DFT results

Calculations on Sr₃Ag₂As₃ (#63) with DFT-r2SCAN yield a total magnetic moment per formula unit of 0.00 μB.